Simulation summary

We ran r2SCAN+rVV10 on Rb2CaCeS4 in P2/m and found that its b-axis electron effective mass is 12 m_e.

We ran LDA (VWN) on ZnWN2 in P63mc and found that its density of electronic states g(E) within roughly 0.2 eV on either side of the Fermi level is 0.038 states/eV per atom.